{"compound": "NaScTe2", "space_group": "R-3m", "method": "r2SCAN+rVV10 shifted to the HSE06 gap", "theoretical offset of the absorption onset above the band gap [eV]": 0.74, "E_onset (direct absorption, α = 10/μm) [eV]": 2.27, "direct-transition absorption coefficient α(589 nm) [per μm]": 0.00, "η_max of an ideal 0.5 μm thick solar cell (direct transitions only) [%]": 11.5}
{"compound": "Pb5MnS6", "space_group": "C2/m", "method": "r2SCAN+rVV10 shifted to the HSE06 gap", "theoretical offset of the absorption onset above the band gap [eV]": 0.24, "E_onset (direct absorption, α = 10/μm) [eV]": 2.21, "direct-transition absorption coefficient α(589 nm) [per μm]": 6.8, "η_max of an ideal 0.5 μm thick solar cell (direct transitions only) [%]": 25.2}
{"compound": "BaAg2SiSe3S", "space_group": "P1", "method": "r2SCAN+rVV10 shifted to the HSE06 gap", "theoretical offset of the absorption onset above the band gap [eV]": 1.34, "E_onset (direct absorption, α = 10/μm) [eV]": 3.29, "direct-transition absorption coefficient α(589 nm) [per μm]": 0.19, "η_max of an ideal 0.5 μm thick solar cell (direct transitions only) [%]": 7.1}
{"compound": "HfGeTe3", "space_group": "Pnma", "method": "r2SCAN+rVV10 shifted to the HSE06 gap", "theoretical offset of the absorption onset above the band gap [eV]": 0.13, "E_onset (direct absorption, α = 10/μm) [eV]": 1.23, "direct-transition absorption coefficient α(589 nm) [per μm]": 20, "η_max of an ideal 0.5 μm thick solar cell (direct transitions only) [%]": 15.3}
{"compound": "FeInVF6", "space_group": "C2", "method": "r2SCAN+U shifted to the HSE06 gap", "theoretical offset of the absorption onset above the band gap [eV]": 0.33, "E_onset (direct absorption, α = 10/μm) [eV]": 5.32, "direct-transition absorption coefficient α(589 nm) [per μm]": 0.00, "η_max of an ideal 0.5 μm thick solar cell (direct transitions only) [%]": 3.6}
{"compound": "Sr4GeN4", "space_group": "P21/c", "method": "r2SCAN shifted to the HSE06 gap", "theoretical offset of the absorption onset above the band gap [eV]": 0.21, "E_onset (direct absorption, α = 10/μm) [eV]": 2.76, "direct-transition absorption coefficient α(589 nm) [per μm]": 2.1, "η_max of an ideal 0.5 μm thick solar cell (direct transitions only) [%]": 20.4}